{"compound": "Ir2ZrSn", "space_group": "P6_3/mmc", "method": "r²SCAN", "E_hull [meV/atom]": 86, "energy of cohesion [eV per atom]": 6.47, "electronic density of states at the Fermi level N(E_F) [per eV per atom]": 0.61, "Sommerfeld parameter γ from the bare DOS at E_F [mJ/(mol K²)]": 5.72, "crystal density [g/cm³]": 13.54, "formation enthalpy with spin-orbit coupling [eV per atom]": -0.654}
{"compound": "Sc4ZrZn", "space_group": "P4/mmm", "method": "r²SCAN", "E_hull [meV/atom]": 59, "energy of cohesion [eV per atom]": 3.97, "electronic density of states at the Fermi level N(E_F) [per eV per atom]": 1.07, "Sommerfeld parameter γ from the bare DOS at E_F [mJ/(mol K²)]": 15.18, "crystal density [g/cm³]": 4.11}